Computed values

When AlNbO4 [I41md] is calculated with r²SCAN+rVV10, the conduction-band effective mass is 1.99 m0.
We ran HSE06+BSE on Zn2MgSrF8 [Cmmm] and found that its binding energy Eb of the lowest-energy direct exciton is 1.983 eV and its n at 589 nm including e–h interaction is 1.533.
When TaCrYO6 [P-31c] is calculated with r²SCAN+U, the E_hull is 84 meV per atom, the mass density is 6.35 g/cc and the DFT+SOC formation energy is -3.048 eV/atom.
We ran r²SCAN on Mo4W3Nb [Pmmm] and found that its Nb-4d N(EF) per eV per Nb atom is 0.27, its W-5d N(EF) per eV per W atom is 0.26 and its Mo-4d N(EF) per eV per Mo atom is 0.50.